| formula | symmetry | theory | remark | result |
|---|---|---|---|---|
| CdZn4S5 | P3m1 | r2SCAN+rVV10 | - | net magnetic moment 0.00 μB/formula unit |
| intermetallic Fe2Ir3Zn | P4/mmm | OFR2 | - | net moment per formula unit 4.13 μB |
| europium gold antimonide EuAuSb | P63/mmc | AM05 | - | net moment per formula unit 7.0 μB |
| SrMnGeO5 | C2/m | r2SCAN+U | - | total magnetization 0.00 μB per formula unit |
| WSeS | P-3m1 | r2SCAN+rVV10 | - | total magnetic moment 0.00 μB/formula unit |
| K2MgCrF6 | P4/mmm | r2SCAN | - | total magnetic moment 0.00 μB/formula unit |
| Fe(OH)3 | R3c | r2SCAN+U | - | total magnetization 0.00 μB per formula unit |
| Fe3CoNi4 | P4/mmm | N12 | - | total spin moment 11.55 μB per formula unit |
| Na3HI2 | Pnma | r2SCAN+rVV10 | - | magnetic moment 0.00 μB/formula unit |
| strontium tin phosphide SrSnP | P4/nmm | r2SCAN | - | total magnetization 0.00 μB per formula unit |
| La4Cu2ZnMoO12 | C2/m | r2SCAN | - | magnetic moment 0.00 μB/formula unit |
| Zr4CrC2N3 | I4/mmm | LDA (VWN) | another spin order may be lower | net moment per formula unit 2.64 μB |
| potassium lanthanum telluride KLaTe2 | R-3m | HSEsol | - | net moment 0.00 μB/formula unit |
| Cd2Si2As3P | C2 | HSE06 | - | magnetic moment 0.00 μB per formula unit |
| Mn3Si6O16 | P1 | r2SCAN+U+rVV10 | - | net moment per formula unit 0.00 μB |
| Ba2Cu(BO3)2 | C2/m | r2SCAN | - | magnetic moment per formula unit 0.00 μB |
| cadmium zinc chromium oxide Cd24Zn7CrO32 | Cm | r2SCAN | the magnetic order is undecided | magnetic moment 2.10 μB per formula unit |
| intermetallic Ni2TlIn2 | P-3m1 | r2SCAN | - | total magnetization 0.00 μB per formula unit |
| intermetallic Li2MgAl20 | I4mm | r2SCAN | - | magnetic moment 0.00 μB/formula unit |
| magnesium manganese oxide MgMn3O7 | R-3 | r2SCAN | - | total magnetic moment 9.00 μB/formula unit |
| Al2TeSe2 | I41md | r2SCAN+rVV10 | - | magnetic moment per formula unit 0.00 μB |
| magnesium titanium niobium oxide Mg2TiNbO6 | R3 | HISS | another spin order may be lower | magnetic moment 1.0 μB per formula unit |
| cobalt tin oxide CoSn2O6 | P-1 | r2SCAN+U+rVV10 | - | total magnetic moment 0.00 μB/formula unit |
| gallium titanium iodide GaTiI4 | C2/m | r2SCAN+U+rVV10 | - | net moment 0.00 μB/formula unit |